Simulation summary

According to a photodiode's simulation (drift-diffusion, with HSE06's gap and AMSET on r2SCAN's bands), ordered MgSe0.8S0.2 (Cmc21) (wavelength: 355, thickness: 2000, diameter: 80, bias: 5, gap: HSE06, bands: semilocal) (remark: for evenly absorbed light, since the calculation absorbs none) has a photodiode cut-off frequency of 1.12 GHz and a saturation photocurrent density of 161.8 A/cm².